| crystal | space group | theory | result |
|---|---|---|---|
| orthopyroxene-type MnGeO3 | - | HSEsol | unit-cell volume 957.6 Å³; number of formula units Z 16 |
| C2H7IN6 | Pna21, no. 33 | r²SCAN+rVV10 | unit-cell volume 758.4 Å³; number of formula units Z 4 |
| LaLuCu2O2Se2 | P4mm, no. 99 | r2SCAN | unit-cell volume (Z = 1) 135.7 Å³ |
| Mn6GaSn | P-6m2 | MACE-MPA-0 (machine-learned potential) | unit-cell volume 106.6 Å³; number of atoms in the cell 8 |